Computed values

With HISS, we obtain for Ni7V (space group Fm-3m) (remark: doubtful) a unit cell volume of 401.5 Å³ and a number of atoms in the cell of 32.
Calculations on LiScS2 (space group Pm) with r2SCAN meta-GGA yield a conventional cell volume of 358.6 Å³, a number of atoms in the cell of 20 and a volume per atom of 17.93 Å³.
With PBE+U, we obtain for AuNiF4 (space group Cmmm) a unit-cell volume of 165.8 Å³ and a number of atoms in the cell of 12.
Calculations on MoN3Sc (space group Ama2) with rMS-RPBEl yield a unit cell volume (20 atoms) of 268.1 Å³.
With PET-MAD-S 1.6 (machine-learned potential), we obtain for GaInSSe (space group Pmn21) (remark: doubtful: it relaxed to a cell whose proportions differ from the given one's by over 8%) a conventional cell volume of 198.9 Å³ and a number of formula units Z of 2.
With DFT (PBEsol), we obtain for Ga3Hg (space group R-3m) a cell volume V (hexagonal axes) of 460.6 Å³ and a number of atoms in the cell of 24.
Calculations on BaCuAs (space group P63/mmc) with r2SCAN meta-GGA yield a cell volume V (6 atoms) of 150.7 Å³.
With DFT (PBEsol), we obtain for ordered Ba0.5Sr0.5Ir (space group Pmc21) a unit cell volume (8 atoms) of 226.5 Å³.
Calculations on PdCl2 (palladium dichloride) (space group C2/m) with HSE06+D3 yield a volume of the unit cell of 139.1 Å³, a number of atoms in the cell of 6 and a volume per atom of 23.18 Å³.
With HSE06 hybrid DFT, we obtain for F6Li2MoNa (space group R-3) a conventional cell volume (hexagonal axes) of 365.3 Å³ and a number of formula units Z of 3.
With GFN1-xTB (tight binding), we obtain for AsGa3P2 (space group P3m1) a conventional cell volume (Z = 1) of 137.8 Å³.
With DFT (PBEsol), we obtain for Ag3Au2Ga2In5 (space group Cm) a conventional cell volume of 486.6 Å³ and a number of atoms in the cell of 24.